DFT results

Crystal  Space group  Functional  Result
Cd2HgMgS4  I-42m, no. 121  r2SCAN+rVV10  nearest-neighbour Mg–S distance 2.44 Å; nearest-neighbour Cd–S distance 2.53 Å; nearest-neighbour Hg–S distance 2.56 Å
Fe5PdPt6  Cmmm, no. 65  r²SCAN  nearest-neighbour Fe–Pt distance 2.62 Å; Fe–Fe nearest-neighbor distance 2.64 Å; nearest-neighbour Pd–Pt distance 2.71 Å
B2Ni5O10Zr  Pmc21, no. 26  r2SCAN+U  nearest-neighbour B–O distance 1.37 Å; nearest-neighbour Ni–O distance 1.89 Å; nearest-neighbour Zr–O distance 2.04 Å
FeSn  C2/m, no. 12  r²SCAN  nearest-neighbour Fe–Sn distance 2.60 Å; Fe–Fe nearest-neighbor distance 2.65 Å